Calculated properties

cadmium zinc sulfide Cd$_2$ZnS$_3$ (space group Imm2)
functional: r2SCAN
electron-phonon coupling λ with 0.1 holes per atom in r2SCAN: 0.18
logarithmic mean energy of the phonons that couple with 0.1 holes per atom in r2SCAN: 9.3 meV
superconducting temperature by anisotropic theory with 0.1 holes per atom in r2SCAN: 0.0 K
superconducting temperature with 0.1 holes per atom in r2SCAN: 0.0 K